Calculated properties

Ca3AsN (space group Pnma), neutral Ca vacancy, site 8d at 0.22 0.02 0.72, Ca-rich; r²SCAN; energy of formation with atoms fixed at their unrelaxed positions 5.08 eV; change in net magnetisation 0.0 μB
FeCo2Ge2 (space group Pmma), neutral V_{Co} center, 2f position, fractional coordinates 0.25, 0.5, 0.17, Co-rich chemical potential; r²SCAN; energy of formation with atoms fixed at their unrelaxed positions 0.58 eV
ScFe6Ga6 (space group Immm), neutral V_{Sc} center, Sc-rich limit; r²SCAN; energy of formation with atoms fixed at their unrelaxed positions 3.56 eV; change in net magnetisation -2.3 μB